Simulation summary

Calculations on RbPaBr5 [C2/c] with r2SCAN+rVV10 yield an energy above the ground-state hull of 59 meV atom⁻¹, a crystal binding energy relative to isolated atoms of 3.92 eV/atom, a ρ_calc of 4.66 g/cc and a DFT+SOC formation energy of -1.759 eV/atom.

Calculations on TaFe3Ba3Si2O14 [No. 150] with r2SCAN+U yield an energy above the ground-state hull of 0.0 meV atom⁻¹, a ρ_calc of 5.16 g/cc and a DFT+SOC formation energy of -2.819 eV/atom.

Calculations on FeCdI4 [No. 82] with r2SCAN+U+rVV10 yield an energy above the ground-state hull of 39 meV atom⁻¹, a ρ_calc of 4.78 g/cc and a DFT+SOC formation energy of -0.516 eV/atom.

Calculations on LiSr2BeB3O8 [No. 14] with r²SCAN yield an energy above the ground-state hull of 1 meV atom⁻¹, a crystal binding energy relative to isolated atoms of 6.27 eV/atom and a ρ_calc of 3.40 g/cc.

With r²SCAN, we obtain for PuScAgS4 [No. 74] an energy above the ground-state hull of 0.0 meV atom⁻¹, a crystal binding energy relative to isolated atoms of 4.74 eV/atom, a ρ_calc of 5.29 g/cc and a DFT+SOC formation energy of -1.616 eV/atom.

With r²SCAN, we obtain for Ca2CN2Cl2 [No. 12] an energy above the ground-state hull of 0.0 meV atom⁻¹, a crystal binding energy relative to isolated atoms of 5.20 eV/atom and a ρ_calc of 2.48 g/cc.

Calculations on C10H6Cu3N16O4 [No. 14] with r2SCAN+rVV10 yield an energy above the ground-state hull of 362 meV atom⁻¹, a crystal binding energy relative to isolated atoms of 4.89 eV/atom and a ρ_calc of 2.38 g/cc.

With r2SCAN+U, we obtain for RhMnGeO6 [No. 102] an energy above the ground-state hull of 37 meV atom⁻¹ and a ρ_calc of 6.22 g/cc.

Calculations on C18H12Cl4 [No. 14] with r2SCAN+rVV10 yield an energy above the ground-state hull of 200 meV atom⁻¹, a crystal binding energy relative to isolated atoms of 5.08 eV/atom and a ρ_calc of 1.61 g/cc.

Calculations on Sc3PuS6 [P21/m] with r²SCAN yield an energy above the ground-state hull of 16 meV atom⁻¹, a crystal binding energy relative to isolated atoms of 5.48 eV/atom, a ρ_calc of 4.60 g/cc and a DFT+SOC formation energy of -2.165 eV/atom.

With r2SCAN+U, we obtain for VGaInF6 [No. 149] an energy above the ground-state hull of 40 meV atom⁻¹ and a ρ_calc of 3.95 g/cc.

As measured, PtK2Br6 (Fm-3m) has a density of 4.66 g/cm³ and a formation enthalpy of -1021.3 kJ/mol (298 K). With r2SCAN+rVV10, we obtain for PtK2Br6 [No. 12] an energy above the ground-state hull of 0.0 meV atom⁻¹, a crystal binding energy relative to isolated atoms of 3.02 eV/atom, a ρ_calc of 4.69 g/cc and a DFT+SOC formation energy of -1.144 eV/atom.

Calculations on Ge7Si9 [Pm] with r²SCAN yield an energy above the ground-state hull of 8 meV atom⁻¹, a crystal binding energy relative to isolated atoms of 4.31 eV/atom and a ρ_calc of 3.73 g/cc.

Calculations on CuSbOS [No. 129] with r²SCAN yield an energy above the ground-state hull of 116 meV atom⁻¹, a crystal binding energy relative to isolated atoms of 3.71 eV/atom, a ρ_calc of 6.39 g/cc and a DFT+SOC formation energy of -0.640 eV/atom.

Calculations on WBaN3 [No. 5] with r²SCAN yield an energy above the ground-state hull of 77 meV atom⁻¹, a crystal binding energy relative to isolated atoms of 5.63 eV/atom, a ρ_calc of 6.56 g/cc and a DFT+SOC formation energy of -0.742 eV/atom.

Calculations on Zn4RuZr [No. 216] with r²SCAN yield an energy above the ground-state hull of 0.0 meV atom⁻¹, a crystal binding energy relative to isolated atoms of 3.37 eV/atom and a ρ_calc of 8.72 g/cc.

Calculations on ScYBr3 [No. 12] with r2SCAN+rVV10 yield an energy above the ground-state hull of 22 meV atom⁻¹, a crystal binding energy relative to isolated atoms of 4.29 eV/atom and a ρ_calc of 4.37 g/cc.

Experimentally, AgI (F-43m) has a density of 5.67 g/cm³ (miersite, calculated from X-ray cell) and a formation enthalpy of -14.91 kcal/mol, or -0.3233 eV/atom (zinc blende (γ)). Experimentally, AgI (phase not stated) has a cohesive energy of 453.23 kJ/mol (enthalpy of atomisation at 298 K). With r2SCAN+rVV10, we obtain for AgI [F-43m] an energy above the ground-state hull of 22 meV atom⁻¹, a crystal binding energy relative to isolated atoms of 2.56 eV/atom, a ρ_calc of 5.63 g/cc and a DFT+SOC formation energy of -0.231 eV/atom.

With r2SCAN+rVV10, we obtain for C41H35FeNP2 [No. 1] an energy above the ground-state hull of 211 meV atom⁻¹, a crystal binding energy relative to isolated atoms of 5.14 eV/atom and a ρ_calc of 1.41 g/cc.

Calculations on RbInIBr [P4/mmm] with r2SCAN+rVV10 yield an energy above the ground-state hull of 87 meV atom⁻¹, a crystal binding energy relative to isolated atoms of 2.77 eV/atom, a ρ_calc of 4.06 g/cc and a DFT+SOC formation energy of -1.156 eV/atom.

With r²SCAN, we obtain for Eu3CmV4O16 [C222] an energy above the ground-state hull of 0.0 meV atom⁻¹, a crystal binding energy relative to isolated atoms of 6.13 eV/atom, a ρ_calc of 5.75 g/cc, a total moment μ_tot of 25 μB per formula unit and a DFT+SOC formation energy of -3.036 eV/atom.

Calculations on Hg2Sb2O7 [No. 227] with r²SCAN yield an energy above the ground-state hull of 0.0 meV atom⁻¹, a crystal binding energy relative to isolated atoms of 3.53 eV/atom, a ρ_calc of 8.94 g/cc and a DFT+SOC formation energy of -1.164 eV/atom.

With r²SCAN, we obtain for KEuSe2O8 [No. 2] an energy above the ground-state hull of 0.0 meV atom⁻¹, a crystal binding energy relative to isolated atoms of 4.12 eV/atom and a ρ_calc of 4.46 g/cc.

With r²SCAN, we obtain for IrLaSi [No. 129] an energy above the ground-state hull of 81 meV atom⁻¹, a crystal binding energy relative to isolated atoms of 6.26 eV/atom, a ρ_calc of 9.00 g/cc and a DFT+SOC formation energy of -1.007 eV/atom.

With r²SCAN, we obtain for Na2AgPtO4 [P2/m] an energy above the ground-state hull of 30 meV atom⁻¹, a crystal binding energy relative to isolated atoms of 3.77 eV/atom, a ρ_calc of 7.05 g/cc and a DFT+SOC formation energy of -1.025 eV/atom.

With r2SCAN+U, we obtain for Fe4Li2O3F8 [No. 2] an energy above the ground-state hull of 52 meV atom⁻¹ and a ρ_calc of 3.70 g/cc.

With r²SCAN, we obtain for Ce2ONCl [P3m1] an energy above the ground-state hull of 27 meV atom⁻¹, a crystal binding energy relative to isolated atoms of 6.08 eV/atom and a ρ_calc of 5.72 g/cc.

Calculations on TbBi2O4Br [P4/mmm] with r²SCAN (remark: 4f levels left out) yield an energy above the ground-state hull of 0.0 meV atom⁻¹, a ρ_calc of 8.55 g/cc and a DFT+SOC formation energy of -2.089 eV/atom.

With r2SCAN+U, we obtain for MnPmO3 [No. 62] (remark: 4f levels left out) an energy above the ground-state hull of 0.0 meV atom⁻¹, a ρ_calc of 6.89 g/cc and a net magnetisation without the 4f contribution of 4 μB per formula unit.

With r²SCAN, we obtain for PaCsTeO6 [No. 74] an energy above the ground-state hull of 0.0 meV atom⁻¹, a crystal binding energy relative to isolated atoms of 5.34 eV/atom, a ρ_calc of 6.09 g/cc and a DFT+SOC formation energy of -2.411 eV/atom.

Calculations on Pu2CsCl5 [No. 71] with r2SCAN+rVV10 yield an energy above the ground-state hull of 0.0 meV atom⁻¹, a crystal binding energy relative to isolated atoms of 4.18 eV/atom, a ρ_calc of 5.73 g/cc and a DFT+SOC formation energy of -2.256 eV/atom.

In experiments on Ca2Mn(AsO4)2·2H2O (P-1), the density is 3.55 g/cm³ (parabrandtite, measured specific gravity). With r2SCAN+U, we obtain for Ca2Mn(AsO4)2·2H2O [No. 2] an energy above the ground-state hull of 0.0 meV atom⁻¹ and a ρ_calc of 3.62 g/cc.